Simulation summary

formula	space group	method	result
NH4Sb4F13	#82	DFT-r2SCAN	conventional cell volume 590.5 Å³; number of atoms in the cell 44; volume per atom 13.42 Å³
RbNa2P	Fm-3m	MACE-MPA-0+D3(BJ) (machine-learned potential)	conventional cell volume (16 atoms) 374.3 Å³
Ti2PbCaO6	#26	DFT-PBEsol	conventional cell volume (Z = 2) 233.6 Å³; volume per atom 11.68 Å³
ScInO2	#194	DFT-PBEsol	conventional cell volume 113.4 Å³; number of formula units Z 2; volume per atom 14.17 Å³
Ta4Nb3	P6/mmm	OFR2	conventional cell volume (Z = 1) 127.1 Å³
beta-ZnNi	#221	RPBE	conventional cell volume (Z = 1) 24.59 Å³
MgLaRhSi2	F222	MACE-MPA-0 (machine-learned potential)	conventional cell volume 379.4 Å³; number of atoms in the cell 20
AlNi2Sb	#25	DFT-PBE	conventional cell volume 60.06 Å³; number of formula units Z 1
B2 CoTi	-	DFT-PBE	conventional cell volume 26.60 Å³; number of formula units Z 1
LiSrZnF6	P312	mBEEF	conventional cell volume 122.2 Å³; number of atoms in the cell 9; volume per atom 13.58 Å³
calcite calcium carbonate	-	DFT-PBEsol	conventional cell volume (hexagonal axes, Z = 6) 366.0 Å³
TaZr5C4	#156	DFT-r2SCAN	conventional cell volume (Z = 1) 154.3 Å³; volume per atom 15.43 Å³
VTi2CN2	#156	DFT-r2SCAN	conventional cell volume (Z = 1) 56.04 Å³
GaPtI7	#2	r2SCAN+D4	conventional cell volume (18 atoms) 698.2 Å³
ScAg6F12	#148	DFT-r2SCAN	conventional cell volume (hexagonal axes, Z = 3) 839.6 Å³; volume per atom 14.73 Å³
Zn3PbSe2Te2	#6	DFT-PBE	conventional cell volume 468.5 Å³; number of atoms in the cell 16; volume per atom 29.28 Å³